DFT results

When ZnPtF6 (12-32) with a BaSnF6 (11-20) overlayer is calculated with r²SCAN+rVV10 with HSE06 band edges, the band offset VBM(BaSnF6) − VBM(ZnPtF6) is -1.58 eV and the band offset CBM(BaSnF6) − CBM(ZnPtF6) is 1.90 eV.

We ran r²SCAN+SOC on silver indium tin sulfide (Ag3In3SnS8) (R-3m) and found that its magnitude of the valence-band spin splitting is 0.00 meV, its k-linear spin-splitting coefficient of the valence band is 0.00 eV Å, its conduction-band spin splitting Δc is 0.00 meV and its k-linear conduction-band spin-splitting coefficient is 0.00 eV Å.